Formula & Symmetry & Functional & Remark & Result \\
\hline
monoclinic MgCuYTe3 & P21/m & r2SCAN with spin–orbit coupling & The undoped crystal's own electrons and holes change the coefficient by 10 μV/K or more up to 10¹⁸ per cm³ at 600 K and up to 10¹⁹ at 900 K, and the second set's often at heavier doping and lower temperature too. Those values hang on the gap, and on giving electrons and holes the same relaxation time. r2SCAN usually makes a gap too narrow. HSE06 gives these bands a gap of 0.88 eV & undoped Seebeck coefficient along the third-best conducting direction at 300 K 256 μV K⁻¹; undoped Seebeck coefficient along the third-best conducting direction at 600 K 45 μV K⁻¹ \\
Ca4Bi2O & I4/mmm & HSE06 with spin–orbit coupling & - & thermoelectric power of the undoped crystal at 900 K 28 μV K⁻¹ \\
hexagonal SnAuY & P63mc & HSE06 with spin–orbit coupling & - & thermoelectric power of the undoped crystal at 300 K -15 μV K⁻¹; thermoelectric power of the undoped crystal at 600 K -20 μV K⁻¹; thermoelectric power of the undoped crystal at 900 K -19 μV K⁻¹ \\
tetragonal HgAg2SiTe4 & I-42m & HSE06 with spin–orbit coupling & - & thermoelectric power of the undoped crystal at 300 K -579 μV K⁻¹; thermoelectric power of the undoped crystal at 600 K -303 μV K⁻¹; thermoelectric power of the undoped crystal at 900 K -220 μV K⁻¹ \\
rhombohedral Ge4Te3Se & R3m & HSE06 with spin–orbit coupling & - & undoped a-axis Seebeck coefficient at 300 K 476 μV K⁻¹; undoped a-axis Seebeck coefficient at 600 K 260 μV K⁻¹; undoped a-axis Seebeck coefficient at 900 K 193 μV K⁻¹; intrinsic Seebeck coefficient along the c axis at 300 K -186 μV K⁻¹; intrinsic Seebeck coefficient along the c axis at 600 K -53 μV K⁻¹; intrinsic Seebeck coefficient along the c axis at 900 K -16 μV K⁻¹ \\
monoclinic Zr2TeS3 & C2/m & r2SCAN with spin–orbit coupling & The undoped crystal's own electrons and holes change the coefficient by 10 μV/K or more up to 10¹⁹ per cm³ at 300 K, up to 10²⁰ at 600 K and up to 10²⁰ at 900 K, and the second set's often at heavier doping and lower temperature too. Those values hang on the gap, and on giving electrons and holes the same relaxation time. r2SCAN usually makes a gap too narrow. HSE06 gives these bands a gap of 0.39 eV & thermoelectric power of the undoped crystal at 300 K 130 μV K⁻¹; thermoelectric power of the undoped crystal at 600 K 84 μV K⁻¹; thermoelectric power of the undoped crystal at 900 K 60 μV K⁻¹ \\
tetragonal Ca4GeP4 & P42/nmc & HSE06 with spin–orbit coupling & - & undoped a-axis Seebeck coefficient at 600 K -210 μV K⁻¹; undoped a-axis Seebeck coefficient at 900 K -167 μV K⁻¹; intrinsic Seebeck coefficient along the c axis at 600 K -325 μV K⁻¹; intrinsic Seebeck coefficient along the c axis at 900 K -226 μV K⁻¹ \\
orthorhombic Sn2CaO4 & Imma & r2SCAN with spin–orbit coupling & - & undoped a-axis Seebeck coefficient at 900 K -522 μV K⁻¹; b-axis Seebeck coefficient αb (undoped, T = 900 K) 113 μV K⁻¹; intrinsic Seebeck coefficient along the c axis at 900 K -550 μV K⁻¹ \\
tetragonal SnBe2SiP4 & I-4 & HSE06 with spin–orbit coupling & - & undoped a-axis Seebeck coefficient at 900 K -18 μV K⁻¹; intrinsic Seebeck coefficient along the c axis at 900 K 397 μV K⁻¹ \\
AlNb4C3 MAX phase & - & r2SCAN with spin–orbit coupling & The undoped crystal's own electrons and holes change the coefficient by 10 μV/K or more up to 10²¹ per cm³ at 300 K, up to 10²¹ at 600 K and up to 10²¹ at 900 K, and the second set's often at heavier doping and lower temperature too. Those values, of which some even have their sign reversed, hang on the overlap, and on giving electrons and holes the same relaxation time. r2SCAN can close a real gap. HSE06 gives these bands no gap & undoped a-axis Seebeck coefficient at 300 K -12 μV K⁻¹; undoped a-axis Seebeck coefficient at 600 K -24 μV K⁻¹; undoped a-axis Seebeck coefficient at 900 K -34 μV K⁻¹ \\
monoclinic Mg2Ba3Sb4 & C2/m & r2SCAN with spin–orbit coupling & The undoped crystal's own electrons and holes change the coefficient by 10 μV/K or more up to 10²⁰ per cm³ at 300 K, up to 10²⁰ at 600 K and up to 10²⁰ at 900 K, and the second set's often at heavier doping and lower temperature too. Those values, of which some even have their sign reversed, hang on the overlap, and on giving electrons and holes the same relaxation time. r2SCAN can close a real gap. HSE06 gives these bands no gap & undoped Seebeck coefficient along the best-conducting direction at 300 K -33 μV K⁻¹; undoped Seebeck coefficient along the best-conducting direction at 600 K -63 μV K⁻¹; undoped Seebeck coefficient along the best-conducting direction at 900 K -77 μV K⁻¹; Seebeck coeff. (intrinsic, 2nd most conductive direction, 600 K) 33 μV K⁻¹; Seebeck coeff. (intrinsic, 2nd most conductive direction, 900 K) 39 μV K⁻¹ \\
stannite CuZn2GaSe4 & I-42m & HSE06 with spin–orbit coupling & - & undoped a-axis Seebeck coefficient at 900 K -688 μV K⁻¹; intrinsic Seebeck coefficient along the c axis at 900 K -679 μV K⁻¹ \\
tetragonal Ca2Ba2Sb2S & I4/mmm & r2SCAN with spin–orbit coupling & The undoped crystal's own electrons and holes change the coefficient by 10 μV/K or more up to 10¹⁸ per cm³ at 900 K, and the second set's often at heavier doping and lower temperature too. Those values hang on the gap, and on giving electrons and holes the same relaxation time. r2SCAN usually makes a gap too narrow. HSE06 gives these bands a gap of 0.88 eV & undoped a-axis Seebeck coefficient at 600 K -157 μV K⁻¹; undoped a-axis Seebeck coefficient at 900 K -148 μV K⁻¹; intrinsic Seebeck coefficient along the c axis at 900 K 191 μV K⁻¹ \\
trigonal Cd2TeSe & P3m1 & HSE06 with spin–orbit coupling & - & undoped a-axis Seebeck coefficient at 600 K -259 μV K⁻¹; undoped a-axis Seebeck coefficient at 900 K -196 μV K⁻¹; intrinsic Seebeck coefficient along the c axis at 600 K -707 μV K⁻¹; intrinsic Seebeck coefficient along the c axis at 900 K -499 μV K⁻¹ \\
rock-salt AgF & Fm-3m & HSE06 with spin–orbit coupling & - & thermoelectric power of the undoped crystal at 900 K -350 μV K⁻¹ \\
monoclinic Sc4SeS5 & C2/m & HSE06 with spin–orbit coupling & - & undoped Seebeck coefficient along the best-conducting direction at 600 K -480 μV K⁻¹; undoped Seebeck coefficient along the best-conducting direction at 900 K -379 μV K⁻¹; Seebeck coeff. (intrinsic, 2nd most conductive direction, 600 K) -564 μV K⁻¹; Seebeck coeff. (intrinsic, 2nd most conductive direction, 900 K) -392 μV K⁻¹; undoped Seebeck coefficient along the third-best conducting direction at 600 K 932 μV K⁻¹; undoped Seebeck coefficient along the third-best conducting direction at 900 K 721 μV K⁻¹ \\
monoclinic InAu2CuO6 & C2/c & HSE06 with spin–orbit coupling & - & undoped Seebeck coefficient along the best-conducting direction at 900 K -544 μV K⁻¹; Seebeck coeff. (intrinsic, 2nd most conductive direction, 900 K) -734 μV K⁻¹; undoped Seebeck coefficient along the third-best conducting direction at 900 K 609 μV K⁻¹ \\
tetragonal ScBaS2F & P4/mmm & r2SCAN with spin–orbit coupling & - & undoped a-axis Seebeck coefficient at 900 K -249 μV K⁻¹; intrinsic Seebeck coefficient along the c axis at 900 K -126 μV K⁻¹ \\
hexagonal chromium disilicide & - & HSE06 with spin–orbit coupling & - & undoped a-axis Seebeck coefficient at 900 K -137 μV K⁻¹; intrinsic Seebeck coefficient along the c axis at 900 K 601 μV K⁻¹ \\
Ag2MgSiSe4 & I-42m & r2SCAN with spin–orbit coupling & - & undoped a-axis Seebeck coefficient at 900 K -496 μV K⁻¹; intrinsic Seebeck coefficient along the c axis at 900 K -616 μV K⁻¹ \\
Au3SnP7 & P21/m & r2SCAN with spin–orbit coupling & The undoped crystal's own electrons and holes change the coefficient by 10 μV/K or more up to 10¹⁹ per cm³ at 300 K, up to 10²⁰ at 600 K and up to 10²⁰ at 900 K, and the second set's often at heavier doping and lower temperature too. Those values, of which some even have their sign reversed, hang on the gap, and on giving electrons and holes the same relaxation time. r2SCAN usually makes a gap too narrow. HSE06 gives these bands a gap of 0.47 eV & undoped Seebeck coefficient along the best-conducting direction at 300 K 130 μV K⁻¹; undoped Seebeck coefficient along the best-conducting direction at 600 K 124 μV K⁻¹; undoped Seebeck coefficient along the best-conducting direction at 900 K 113 μV K⁻¹; Seebeck coeff. (intrinsic, 2nd most conductive direction, 300 K) -320 μV K⁻¹; Seebeck coeff. (intrinsic, 2nd most conductive direction, 600 K) -245 μV K⁻¹; Seebeck coeff. (intrinsic, 2nd most conductive direction, 900 K) -213 μV K⁻¹ \\
rhombohedral Ag3K3As2 & R-3m & r2SCAN with spin–orbit coupling & - & thermoelectric power of the undoped crystal at 600 K -642 μV K⁻¹; thermoelectric power of the undoped crystal at 900 K -495 μV K⁻¹ \\
WNiP2 & P63/mmc & r2SCAN with spin–orbit coupling & The undoped crystal's own electrons and holes change the coefficient by 10 μV/K or more up to 10²¹ per cm³ at 300 K, up to 10²¹ at 600 K and up to 10²¹ at 900 K, and the second set's often at heavier doping and lower temperature too. Those values, of which some even have their sign reversed, hang on the overlap, and on giving electrons and holes the same relaxation time. r2SCAN can close a real gap. HSE06 gives these bands no gap & thermoelectric power of the undoped crystal at 300 K -2 μV K⁻¹; thermoelectric power of the undoped crystal at 600 K -5 μV K⁻¹ \\
monoclinic InAgTeS & Cc & HSE06 with spin–orbit coupling & - & undoped Seebeck coefficient along the best-conducting direction at 600 K -532 μV K⁻¹; undoped Seebeck coefficient along the best-conducting direction at 900 K -388 μV K⁻¹; Seebeck coeff. (intrinsic, 2nd most conductive direction, 600 K) -777 μV K⁻¹; Seebeck coeff. (intrinsic, 2nd most conductive direction, 900 K) -538 μV K⁻¹; undoped Seebeck coefficient along the third-best conducting direction at 600 K -720 μV K⁻¹; undoped Seebeck coefficient along the third-best conducting direction at 900 K -508 μV K⁻¹ \\